Simulation summary

Mo₂WPt₆Ni₃ (Cmmm)
functional: GGA-PBEsol
cell volume V (Z = 2): 333.2 Å³

BaCuSe₂ (P4/nmm)
functional: HSEsol
volume of the unit cell: 197.0 Å³
number of formula units Z: 2
volume per atom: 24.63 Å³